r2SCAN gives Y4RhAu3 (space group P4/mmm) a DOS(EF) (with SOC) of 0.55 per eV per atom.
r2SCAN with HSE06's shift predicts that non-crystalline La23.7Al19.4O41.6N15.4 (remark: a learned potential made the glass) has a theoretical optical band gap (Tauc) of 3.737 eV and an optical constant n at 633 nm of 2.090.
r2SCAN+rVV10 predicts that GeSeS (space group Pmm2) has a conduction-band effective mass of 0.29 m₀.
r2SCAN gives a random alloy of Mg0.5Pd0.5F2 (space group P42/mnm) a volume of 12 Å^3/atom.
r2SCAN gives SrCa2F6 (space group I4/mmm) an average on-site IFC (Sr) of 159 N/m, an average on-site IFC (Ca) of 127 N/m and an average on-site IFC (F) of 85 N/m.
r2SCAN+rVV10 gives K2NaAlAs2 (space group Ibam) (temperature: 300 K) a lattice thermal conductivity along the a axis of 2.3 W/mK, a κph ∥ b of 1.4 W/mK and a c-axis lattice thermal conductivity of 3.5 W/mK.
r2SCAN gives ZrMn3Ni12 (space group P4/mmm) an electric field gradient Vzz at Zr of -0.09 ×10²¹ V/m², a ηQ(Zr) of 0.00, a modulus of the zirconium nuclear quadrupole coupling e²Qq/h of 0.386 MHz and a position of the highest-frequency peak in the zirconium NQR spectrum of 0.116 MHz.
r2SCAN predicts that a BeSe(110) slab (space group P42/mnm) (terminated by a half layer of Be2Se2 over Be) has a theoretical forbidden gap width at the crystal surface of 3.33 eV.